Simulation summary

We ran DFT (r2SCAN) on EuF3 [Pnma] and found that its atomization energy per atom is 5.20 eV per atom.

We ran diffusion Monte Carlo on B1 caesium fluoride (with r2SCAN cell and atomic positions) and found that its atomization energy per atom is 3.64 eV per atom. Measurements on CsF (Fm-3m) find a cohesive energy of 3.6 eV per atom (from formation heats).